Calculated properties

Task: estimate the HSE06 hybrid DFT result for triclinic Cs4MnAs2S8 (#2).
Answer: volume of the unit cell (30 atoms) 997.8 Å³

Task: estimate the HSE06 hybrid DFT result for orthorhombic Ca3MgF8 (#71).
Answer: volume of the unit cell 352.7 Å³ and number of formula units Z 2

Task: estimate the r2SCAN meta-GGA result for cubic CaY12Co6 (#204).
Answer: volume of the unit cell (Z = 2) 978.5 Å³

Q: What does r2SCAN meta-GGA give for AuAl (P213)?
A: The volume of the unit cell (8 atoms) is 132.3 Å³ and the volume per atom is 16.54 Å³.

Q: What does DFT (PBEsol) give for Cs3NbO4 (Imm2)?
A: The volume of the unit cell is 408.1 Å³, the number of formula units Z is 2 and the volume per atom is 25.51 Å³.

Task: estimate the r2SCAN+U result for hexagonal indium manganite (#194).
Answer: volume of the unit cell (10 atoms) 116.3 Å³ and volume per atom 11.63 Å³

Q: What does DFT (PBEsol) give for Mg4S2SeTe (P4mm)?
A: The volume of the unit cell (8 atoms) is 163.6 Å³.

Q: What does r2SCAN+rVV10 give for orthorhombic Mo7TcS16 (#38)?
A: The volume of the unit cell is 866.9 Å³ and the number of formula units Z is 2.